Zr2Ta2FeCo [P4212, No. 90] was studied in MS1, where its cell volume (Z = 2) equals 198.0 Å³ and its volume per atom equals 16.50 Å³.
Within DFT (r2SCAN), La4O [P3m1, No. 156] is found to have a cell volume of 600.6 Å³ and a number of formula units Z of 4.
MoPt [P4/nmm, No. 129] was studied in DFT (LDA), where its cell volume (Z = 2) equals 59.19 Å³.
Within DFT-PBEsol, TaTiRh4Al6 [I4/mmm] is found to have a cell volume (Z = 2) of 338.5 Å³.
TiO2 [Pnma, No. 62] was studied in Buckingham (force field) (remark: doubtful: it relaxed to a cell whose proportions differ from the given one's by over 8%), where its cell volume (Z = 4) equals 205.3 Å³.
Within SevenNet-0 (machine-learned potential), Pd3PtGe4 [Pm, No. 6] is found to have a cell volume of 133.6 Å³, a number of atoms in the cell of 8 and a volume per atom of 16.70 Å³.
Within DFT (LDA), VIr [P21/m, No. 11] (remark: doubtful) is found to have a cell volume (4 atoms) of 53.09 Å³ and a volume per atom of 13.27 Å³.
MgCr2Pd9 [I4/mmm] was studied in PET-OMat-S (machine-learned potential) (remark: not the ground state), where its cell volume equals 723.5 Å³, its number of formula units Z equals 4 and its volume per atom equals 15.07 Å³.
Y3Ni2MnAl3 [P-62m, No. 189] was studied in DFT (r2SCAN), where its cell volume equals 168.9 Å³, its number of atoms in the cell equals 9 and its volume per atom equals 18.77 Å³.
Within HISS, Au2CdSnS3Se [Cm, No. 8] is found to have a cell volume of 403.5 Å³ and a number of formula units Z of 2.
Within DFT-PBE, Sc2S2Se [I-4m2, No. 119] is found to have a cell volume (10 atoms) of 244.5 Å³.
Within DFT (r2SCAN), Ga6P2As3Sb [Cm, No. 8] is found to have a cell volume (Z = 2) of 547.7 Å³.